Crystal, Space group, Theory, Remark, Result
Co₈RhIr, P3m1, SevenNet-0 (machine-learned potential), -, cell volume 117.1 Å³; number of formula units Z 1; volume per atom 11.71 Å³
K₅PS, P4/mmm, HSE06 hybrid DFT, -, cell volume (Z = 1) 227.6 Å³
Pd3Zn2Al, P-3m1, r2SCAN meta-GGA, -, cell volume (Z = 1) 84.06 Å³
Ge2OS, P-4m2, DFT-LDA, -, cell volume (Z = 1) 66.48 Å³
Bi₃GeS₆, Cmc2₁, r2SCAN+rVV10, -, cell volume (40 atoms) 1001 Å³
BaSrPtI, P2₁/m, DFT (PBEsol), -, cell volume 268.6 Å³; number of atoms in the cell 8
Ti₃TaCoAl₅, P4mm, PET-OMat-S (machine-learned potential), -, cell volume (Z = 1) 154.2 Å³
AuCu₄Mg₄, I4/mmm, SevenNet-l3i5 (machine-learned potential), -, cell volume (Z = 2) 283.7 Å³
RbLaSe₂, R3̄m, WC, -, "cell volume (hexagonal axes, 12 atoms) 399.2 Å³"
CaNi₃ZnAl, P2/m, r2SCAN+SOC, -, cell volume (6 atoms) 88.46 Å³
AlCu, P4/mmm, PET-OMat-S (machine-learned potential), doubtful: it relaxed to a cell whose proportions differ from the given one's by over 8%, cell volume 26.68 Å³; number of atoms in the cell 2; volume per atom 13.34 Å³
Cu₄Zn₂Al, I4/mmm, vdW-DF-cx, -, cell volume (14 atoms) 191.2 Å³